First-principles data

| Compound | Symmetry | Theory | Mean imaginary part of the interband dielectric function from 800 to 2500 nm |
|---|---|---|---|
| La2IrPdAu | P4/nmm | DFT (r2SCAN) | 21 |
| Sc4SiS2 | #63 | DFT (r2SCAN) | 25 |
| Rh2Zn2Ga | #127 | DFT (r2SCAN) | 11 |
| Sc6Co2Si | #71 | DFT (r2SCAN) | 38 |
| Th2PtP2 | #194 | DFT (r2SCAN) | 32 |
| Pd3Pt2Zn | #65 | DFT (r2SCAN) | 61 |
| ZrTiRh6 | P63/mmc | DFT (r2SCAN) | 58 |
| Y2In | #194 | DFT (r2SCAN) | 24 |
| HfPt6Cu5 | #65 | DFT (r2SCAN) | 38 |
| ScAu6Zn6 | #71 | DFT (r2SCAN) | 63 |
| PdSnSb | #14 | DFT (r2SCAN) | 39 |
| Y4Ni3Ga16 | #123 | DFT (r2SCAN) | 46 |
| MoAlSi | Fdd2 | DFT (r2SCAN) | 6.6 |
| La3Pd7Si4 | #12 | DFT (r2SCAN) | 35 |
| La3Ir2Pt2Ge4 | #71 | DFT (r2SCAN) | 26 |
| La2MgIr5B2 | P4/mbm | DFT (r2SCAN) | 28 |
| CoSnS | #31 | DFT (r2SCAN) | 14 |
| CoGa3 | #63 | DFT (r2SCAN) | 33 |
| Hf6O | #148 | DFT (r2SCAN) | 37 |
| Ca3AuO | #221 | DFT (r2SCAN) | 15 |
| Pd7CuAg4 | #164 | DFT (r2SCAN) | 32 |
| Y2Au3Si2 | #12 | DFT (r2SCAN) | 22 |
| LaRuIn4 | #51 | DFT (r2SCAN) | 26 |
| Rh4Zn2GaSn | #123 | DFT (r2SCAN) | 19 |
| BaCuZnSi2 | #119 | DFT (r2SCAN) | 14 |
| NdCrAsO | #129 | DFT (r2SCAN) | 8.0 |
| Ba2Pd3Sn | #166 | DFT (r2SCAN) | 27 |
| La4SbNSe2 | Cmcm | r2SCAN+rVV10 | 10 |
| SrScAu2Ga2 | #164 | DFT (r2SCAN) | 13 |
| Hf3Zr3RhBi2 | P-62m | DFT (r2SCAN) | 31 |
| MnRh2Ir | #139 | DFT (r2SCAN) | 72 |
| YCu9Ga2 | #141 | DFT (r2SCAN) | 53 |